Calculated properties

Within DFT-r2SCAN, Cd3In3As2PSe3 in Pmm2, No. 25 is found to have a net moment of 0.00 μB/formula unit.
Within r²SCAN+U, BaCu2(PO4)2 in P-1, No. 2 is found to have a net magnetic moment of 0.00 μB per formula unit.
Within DFT-r2SCAN, Mn3FeGeAs in P4mm, No. 99 is found to have a magnetic moment of 11.41 μB/formula unit.
Within DFT-r2SCAN, Cs2AgBiCl6 double perovskite in Fm-3m is found to have a total magnetic moment per formula unit of 0.00 μB.
Within DFT-r2SCAN, ZrGa2 in I41/amd, No. 141 is found to have a magnetic moment of 0.00 μB per formula unit.
Within DFT-r2SCAN, Sc5Mg2 in I4/mmm, No. 139 is found to have a magnetic moment of 1.72 μB/formula unit.
ZrW2B3 in Cmcm, No. 63 was studied in DFT-r2SCAN, where its total spin moment equals 0.00 μB per formula unit.
Pt2InGa in Pmmn, No. 59 was studied in DFT-r2SCAN, where its net magnetic moment equals 0.00 μB per formula unit.
Cu2MgSiS4 in Pmn21 was studied in r²SCAN+rVV10, where its total spin moment per formula unit equals 0.00 μB.
FeGe2I6 in C2/m, No. 12 was studied in r²SCAN+rVV10, where its magnetic moment per formula unit equals 4.00 μB.
MgFePt2 in Pmmm, No. 47 was studied in TPSS (remark: another spin order may be lower), where its total magnetic moment equals 3.69 μB/formula unit.
Ca2BiO2(AsO4) in Cmc21, No. 36 was studied in DFT-HSE06, where its magnetic moment per formula unit equals 0.00 μB.